First-principles data

When Hf2WB2 (hafnium tungsten boride) [P4/mbm, no. 127] is calculated with PBEsol, the cell volume is 130.8 Å³ and the number of atoms in the cell is 10. We ran MACE-MPA-0 (machine-learned potential) on InGaAl2O6 [R3] and found that its unit cell volume (hexagonal axes, 30 atoms) is 299.2 Å³. When Sc2ZrN3 (scandium zirconium nitride) [Immm, no. 71] is calculated with HSE06, the volume of the unit cell (12 atoms) is 137.5 Å³. When CsAs2F7 [C2/m] is calculated with r2SCAN, the unit-cell volume is 368.2 Å³ and the number of atoms in the cell is 20. We ran PET-MAD-S 1.6 (machine-learned potential) on Zr3N2 [R-3c] and found that its unit cell volume (hexagonal axes) is 434.4 Å³ and its number of formula units Z is 6. When intermetallic BaAg3Ga [I4mm, no. 107] is calculated with r2SCAN+SOC, the volume of the conventional unit cell is 240.8 Å³ and the number of atoms in the cell is 10. We ran r2SCAN on Al5Sb2As3 [I-4m2, no. 119] and found that its unit cell volume is 507.4 Å³ and its number of formula units Z is 2. When CdZn4Se4Te [Imm2, no. 44] is calculated with PBEsol, the unit cell volume is 489.6 Å³ and the number of formula units Z is 2. When K2HgTe2 (potassium mercury telluride) [C2/m, no. 12] is calculated with r2SCAN+D3(BJ)-ATM (remark: doubtful: it relaxed to a cell whose proportions differ from the given one's by over 8%), the volume of the unit cell (Z = 2) is 422.7 Å³. When intermetallic Co5Al3 [Im-3m, no. 229] is calculated with OFR2, the conventional cell volume is 178.3 Å³ and the number of atoms in the cell is 16. We ran r2SCAN+rVV10 on TeSe [P1] and found that its volume of the unit cell (6 atoms) is 181.0 Å³. When Cs2RbPF6 [Fm-3m, no. 225] is calculated with PET-MAD-S 1.6 (machine-learned potential), the volume of the conventional unit cell (Z = 4) is 804.0 Å³.